crystal & space group & method & mean electronic relative permittivity & long-wavelength refractive index (mean over directions) \\
\hline
orthorhombic ordered Ga$_{0.6}$Al$_{0.4}$N & #44 & DFT (PBEsol) & 5.350 & 2.313 \\
triclinic KYIn$_{2}$I$_{2}$Cl$_{4}$ & #1 & DFT (PBEsol) & 3.896 & 1.974 \\